First-principles data

PBEsol run on trigonal BiIn4 (space group P-3m1, No. 164) finished: cell volume V (5 atoms) = 134.8 Å³
r2SCAN run on rhombohedral AlCoO3 (space group R3c, No. 161) finished: cell volume V (hexagonal axes) = 254.7 Å³, number of atoms in the cell = 30
PBEsol run on orthorhombic CuN3Si2 (space group Cmc2_1, No. 36) finished: cell volume V (24 atoms) = 253.6 Å³
HSE06 run on rhombohedral CaCuPt3Sr (space group R3m, No. 160) finished: cell volume V (hexagonal axes, Z = 3) = 340.7 Å³